1. GaSiPN4 (space group R-3): first-order quasi-harmonic phonons in HSE06 (with r2SCAN's k-mesh correction) B_Reuss at 300 K from HSE06 229.6 GPa, mean linear thermal expansion coefficient from 300 to 1000 K calculated with HSE06 2.9 ×10⁻⁶ K⁻¹, average linear thermal expansion coefficient at 300 K (HSE06) 1.5 ×10⁻⁶ K⁻¹, mode-averaged Gruneisen parameter ⟨γ⟩ from HSE06 at T = 300 K 0.46, rate of pressure rise with temperature at constant volume (HSE06, 300 K) 1.00 MPa/K, quasi-harmonic atomic volume at 300 K (HSE06) 10.84 Å³/atom